Calculated properties

Formula, Space group, Method, Unit cell volume [Å³], Number of atoms in the cell
Hf2CN, P4/mmm, MACE-MPA-0 (machine-learned potential), 47.70, 4